Simulation summary

Crystal & Space group & Case & Theory & Remark & Result \\
\hline
hexagonal NbMnSi & P$\bar{6}$2m, No. 189 & - & r2SCAN+rVV10 & - & net magnetic moment μ 0.00 Bohr magnetons per atom \\
rhombohedral CsGeI$_{3}$ & R3m, No. 160 & - & LAK & doubtful: the k-mesh, or the interpolation on it, may be too coarse & effective mass of electrons 0.24 mₑ \\
Ccce AuSn$_{4}$(010)/Fm$\bar{3}$m Al(100) junction & - & - & r2SCAN+rVV10 & - & W$_{sep}$ 1.50 J/m²; shortest interatomic distance across the interface 2.62 Å; contact potential difference -0.147 eV \\
O$_{0.6667}$Si$_{0.3333}$ glass & - & N interstitial, mean over sites & r²SCAN & the same calculation in HSE06 failed its lab check; a learned potential made the glass & (+/0) level relative to the valence band maximum 1.34 eV; (0/-) level relative to the valence band maximum 3.84 eV; (-/2-) level relative to the valence band maximum 4.87 eV \\
Mn(SO4)2 & R3 & - & r2SCAN+U & - & mean-field transition temperature T$_{MF}$ 75 K; Curie-Weiss temperature θ$_{CW}$ 56 K \\
orthorhombic K$_{3}$AuGe$_{4}$ & Pmmn, No. 59 & - & r2SCAN shifted to the HSE06 gap & - & index of refraction for a-polarized light (589 nm) 3.84; n (E ∥ b, λ = 589 nm) 3.26; n (E ∥ c, λ = 589 nm) 4.00 \\
C12H20MgN2 & P-1 & - & r2SCAN+rVV10 & - & H–C nearest-neighbor distance 1.08 Å; N–C nearest-neighbor distance 1.30 Å; first-neighbor distance r(C–C) 1.39 Å; N–Mg nearest-neighbor distance 2.11 Å \\
Cs2NbSBr5 & I4mm & neutral Br vacancy (site 1 of 2), 36-atom cell & PBEsol+DMFT & - & maximum long-time d-shell magnetic moment in the paramagnetic phase 0.979 Bohr magnetons; maximum equal-time d-shell moment 1.775 Bohr magnetons \\
Ge$_{35}$Sb$_{14}$Se$_{51}$ glass & - & - & r2SCAN+rVV10 & a learned potential made the glass & ε$_{∞}$ 11.7; static relative permittivity 21.6 \\
rhombohedral Ba$_{3}$V$_{2}$Se$_{8}$(0001) surface & R$\bar{3}$m, No. 166 & terminated by Ba over 3 Se, from the bulk band edges & HSE & - & conduction band minimum below the vacuum level 2.67 eV \\
Y4Pd12In & Im-3m & - & r²SCAN & - & ε$_{1}$ at 633 nm 2.0; imaginary part of the dielectric constant at a wavelength of 633 nm 28 \\
monoclinic Y$_{4}$Pd$_{3}$Pt & Pm, No. 6 & - & r²SCAN & - & C11 137 GPa; C12 92.6 GPa; C13 65.6 GPa; C22 134 GPa; C23 82.6 GPa; C33 113 GPa \\
tetragonal Ti$_{10}$RhSb$_{5}$ & I422, No. 97 & - & r²SCAN & - & density ρ 6.84 g/cc; energy above the lowest-energy combination of other phases 8 meV atom⁻¹; cohesive energy E$_{c}$ 4.66 eV atom⁻¹; N(E$_{F}$) 0.71 per eV per atom \\
orthorhombic Fr$_{2}$PdBi$_{2}$ & Cmcm, No. 63 & - & r2SCAN+rVV10 & - & principal component of the electric field gradient at the bismuth site 54.6 ×10²¹ V/m²; asymmetry parameter η of the Bi EFG tensor 0.01; abs(C$_{Q}$) for Bi 557 MHz; maximum bismuth nuclear quadrupole resonance (NQR) frequency 92.8 MHz \\
Fe2Ni & Cmcm & - & r²SCAN & - & CIE 1976 lightness 80; CIELAB a* (+ red, − green) -1; yellowness (b*) 1; CIE 1976 a,b chroma 1 \\
orthorhombic V$_{2}$N & Pnnm, No. 58 & - & HSE & - & calculated E$_{g}$ 0.00 eV \\